Simulation summary

Ga7AlSb8 [F-43m] / r2SCAN + spin-orbit coupling (remark: The undoped crystal's own electrons and holes change the coefficient by 10 μV/K or more up to 10¹⁸ per cm³ at 600 K and up to 10¹⁹ at 900 K, and the second set's often at heavier doping and lower temperature too. Those values, of which some even have their sign reversed, hang on the gap, and on giving electrons and holes the same relaxation time. r2SCAN usually makes a gap too narrow. HSE06 gives these bands a gap of 0.76 eV) / undoped Seebeck coefficient with scattering by density of states (300 K) -598 μV/K / undoped Seebeck coefficient with scattering by density of states (600 K) -298 μV/K / undoped Seebeck coefficient with scattering by density of states (900 K) -199 μV/K